Q: What does r²SCAN+rVV10 give for C9H18N4O5 in P21?
A: The energy above hull (E$_{hull}$) is 115 meV atom⁻¹, the E$_{coh}$ per atom is 4.48 eV/atom and the crystal density is 1.47 g/cm³.

Task: estimate the r²SCAN+U result for Cu$_3$Fe$_4$(PO$_4$)$_6$ in P-1.
Answer: energy above hull (E$_{hull}$) 0.0 meV atom⁻¹ and crystal density 4.02 g/cm³

Task: estimate the r2SCAN meta-GGA result for Ca$_2$Pd$_3$O$_8$ in R-3m.
Answer: energy above hull (E$_{hull}$) 0.0 meV atom⁻¹, E$_{coh}$ per atom 4.45 eV/atom and crystal density 5.24 g/cm³

Q: What does r²SCAN+U+rVV10 give for FeRhI$_6$ in P-31m?
A: The energy above hull (E$_{hull}$) is 70 meV atom⁻¹, the crystal density is 5.50 g/cm³ and the formation energy with SOC is -0.260 eV/atom.

Task: estimate the r²SCAN+U result for Na$_2$LaPuO$_6$ in P2$_1$/c.
Answer: energy above hull (E$_{hull}$) 54 meV atom⁻¹ and crystal density 6.05 g/cm³

Task: estimate the r²SCAN+rVV10 result for Tl$_2$HfBr$_4$F$_2$ in C2/m.
Answer: energy above hull (E$_{hull}$) 76 meV atom⁻¹, E$_{coh}$ per atom 4.08 eV/atom, crystal density 6.57 g/cm³ and formation energy with SOC -1.917 eV/atom

Q: What does r²SCAN+U give for SrWF5 in C2/c?
A: The energy above hull (E$_{hull}$) is 48 meV atom⁻¹ and the crystal density is 4.92 g/cm³.

Q: What does r2SCAN meta-GGA give for CsVO(SO4)2 in P21/c?
A: The energy above hull (E$_{hull}$) is 0.0 meV atom⁻¹, the E$_{coh}$ per atom is 4.70 eV/atom and the crystal density is 3.18 g/cm³.

Task: estimate the r2SCAN meta-GGA result for BaMg2MnH8 in P4_2/mmc.
Answer: energy above hull (E$_{hull}$) 8 meV atom⁻¹, E$_{coh}$ per atom 2.65 eV/atom and crystal density 3.23 g/cm³

Q: What does r2SCAN meta-GGA give for Sr$_2$Zr$_3$O$_8$ in C2/m?
A: The energy above hull (E$_{hull}$) is 62 meV atom⁻¹, the E$_{coh}$ per atom is 6.90 eV/atom and the crystal density is 4.79 g/cm³.

Q: What does r²SCAN+U give for Fe$_{21}$O$_{23}$ in P1?
A: The energy above hull (E$_{hull}$) is 42 meV atom⁻¹ and the crystal density is 5.56 g/cm³.

Q: What does r²SCAN+U give for Sr$_4$Ca$_4$Co$_7$FeO$_{24}$ in Cm?
A: The energy above hull (E$_{hull}$) is 98 meV atom⁻¹ and the crystal density is 5.13 g/cm³.

Task: estimate the r2SCAN meta-GGA result for Li$_3$CrH$_2$O$_2$ in Cmmm.
Answer: energy above hull (E$_{hull}$) 0.0 meV atom⁻¹, E$_{coh}$ per atom 3.79 eV/atom and crystal density 2.77 g/cm³

Q: What does r2SCAN meta-GGA give for YScMg$_4$ in C2/m?
A: The energy above hull (E$_{hull}$) is 41 meV atom⁻¹, the E$_{coh}$ per atom is 2.54 eV/atom and the crystal density is 2.61 g/cm³.

Q: What does r2SCAN meta-GGA give for TlCrO$_4$ in Pnma?
A: The energy above hull (E$_{hull}$) is 0.0 meV atom⁻¹, the E$_{coh}$ per atom is 4.34 eV/atom, the crystal density is 5.76 g/cm³ and the formation energy with SOC is -1.487 eV/atom.

Q: What does r²SCAN+rVV10 give for BaB$_2$Br$_8$ in C2/c?
A: The energy above hull (E$_{hull}$) is 36 meV atom⁻¹, the E$_{coh}$ per atom is 3.49 eV/atom and the crystal density is 3.98 g/cm³.

Task: estimate the r²SCAN+rVV10 result for CsNaPtP$_2$ in Cmcm.
Answer: energy above hull (E$_{hull}$) 50 meV atom⁻¹, E$_{coh}$ per atom 3.66 eV/atom, crystal density 5.51 g/cm³ and formation energy with SOC -0.624 eV/atom

Task: estimate the r²SCAN+rVV10 result for Cs$_2$KCl$_3$ in P-3m1.
Answer: energy above hull (E$_{hull}$) 37 meV atom⁻¹, E$_{coh}$ per atom 3.36 eV/atom and crystal density 3.04 g/cm³

Q: What does r²SCAN+rVV10 give for Rb2NaMgBr5 in Cmc21?
A: The energy above hull (E$_{hull}$) is 58 meV atom⁻¹, the E$_{coh}$ per atom is 3.15 eV/atom and the crystal density is 3.55 g/cm³.

Q: What does r2SCAN meta-GGA give for Zn3(PO4)2·H2O in P21/c?
A: The energy above hull (E$_{hull}$) is 0.0 meV atom⁻¹, the E$_{coh}$ per atom is 4.53 eV/atom and the crystal density is 3.81 g/cm³.

Q: What does r²SCAN+rVV10 give for Rb$_2$SrPaS$_4$ in P2/m?
A: The energy above hull (E$_{hull}$) is 0.0 meV atom⁻¹, the E$_{coh}$ per atom is 4.80 eV/atom, the crystal density is 4.34 g/cm³ and the formation energy with SOC is -1.949 eV/atom.

Q: What does r2SCAN meta-GGA give for NbP$_4$O$_{12}$ in C2/c?
A: The energy above hull (E$_{hull}$) is 16 meV atom⁻¹, the E$_{coh}$ per atom is 5.51 eV/atom and the crystal density is 3.02 g/cm³.

Q: What does r²SCAN+rVV10 give for Cs$_3$Ge$_2$I$_4$Br$_3$ in Immm?
A: The energy above hull (E$_{hull}$) is 16 meV atom⁻¹, the E$_{coh}$ per atom is 2.92 eV/atom, the crystal density is 4.44 g/cm³ and the formation energy with SOC is -1.183 eV/atom.

Q: What does r2SCAN meta-GGA give for SrCaGeS$_4$ in P2$_1$/m?
A: The energy above hull (E$_{hull}$) is 26 meV atom⁻¹, the E$_{coh}$ per atom is 4.39 eV/atom and the crystal density is 3.21 g/cm³.